## Ta3RuCd2 in P4/mmm
DFT (PBEsol) results
unit cell volume (6 atoms): 104.9 Å³

## Ag<sub>16</sub>Ge<sub>7</sub>O<sub>20</sub>(CO<sub>4</sub>) in P1
HSE06 hybrid DFT results
unit cell volume (Z = 1): 685.4 Å³

## Fe<sub>11</sub>CuAl<sub>22</sub> in P4mm
r2SCAN meta-GGA results
unit-cell volume (Z = 1): 430.1 Å³

## VIr<sub>4</sub>Pd<sub>3</sub> in I4/mmm
DFT (PBEsol) results
cell volume V: 224.0 Å³
number of atoms in the cell: 16
volume per atom: 14.00 Å³

## γ-InSe
rev-vdW-DF2 results
conventional cell volume (hexagonal axes, 12 atoms): 358.7 Å³
volume per atom: 29.89 Å³

## Na<sub>2</sub>HgSiS<sub>3</sub>Te in Cm
HSE06 hybrid DFT results
cell volume V (Z = 2): 411.4 Å³

## barium titanium rhodium phosphide (BaTiRhP2) in F222
HSE12 results
unit-cell volume: 408.9 Å³
number of atoms in the cell: 20

## Li<sub>5</sub>O<sub>2</sub>Cl in Imm2
r2SCAN meta-GGA results
conventional cell volume (16 atoms): 170.6 Å³

## Ge<sub>2</sub>ZrTiO<sub>6</sub> in Amm2
MACE-MPA-0 (machine-learned potential) results
unit cell volume: 275.5 Å³
number of formula units Z: 2

## MgSiN<sub>2</sub> in P3m1
PBE+D3(BJ) results
unit cell volume: 43.16 Å³
number of formula units Z: 1

## TaFeCo<sub>4</sub> in P3m1
r2SCAN meta-GGA results
cell volume (6 atoms): 73.62 Å³

## 3C-Ag
SevenNet-l3i5 (machine-learned potential) results
volume of the unit cell (4 atoms): 72.27 Å³
volume per atom: 18.07 Å³

## Mg<sub>2</sub>Y<sub>6</sub>N in Fm-3m
MACE-MPA-0 (machine-learned potential) results
cell volume: 962.2 Å³
number of formula units Z: 4
volume per atom: 26.73 Å³

## Zr<sub>6</sub>ZnBi<sub>2</sub> in P-62m
SOGGA11 results
conventional cell volume: 210.4 Å³
number of formula units Z: 1
volume per atom: 23.37 Å³

## Cs3Cu2I5 in Pnma
r2SCAN+rVV10 results
unit cell volume (Z = 4): 1659 Å³

## SnS2 in R-3m
r2SCAN+rVV10 results
unit cell volume (hexagonal axes): 209.7 Å³
number of atoms in the cell: 9